According to r2SCAN+rVV10, mercury selenide (space group P42/mnm) has a n(Hg 5d) per atom summed over filled states of 10, an occupied Hg 5d band center relative to the Fermi level of -6.64 eV, a n(Se 4p) per atom summed over filled states of 4.9 and an occupied Se 4p band center relative to the Fermi level of -2.53 eV.
At the DFT (r2SCAN) level, Pd5Se (space group Cmmm) shows an average interband ε₂ between 800 and 2500 nm of 52.
According to DFT (r2SCAN), Ba3Si4P6 (space group P21/m) has a shear modulus of 34 GPa and a tensile modulus of 86 GPa.
At the DFT (r2SCAN) level, the (100) surface of CuIn5S8 (space group F-43m) (ending in half a plane of Cu over 2 S, from the bulk band edges) shows a surface electron affinity (EA) of 5.17 eV.